DFT results

Task: estimate the r²SCAN result for Nb2VPt [P42/mmc] (spin polarisation off) (remark: doubtful: it includes the strain energy of another functional's geometry).
Answer: total energy referenced to the ferromagnetically initialised calculation 59.12 meV per V atom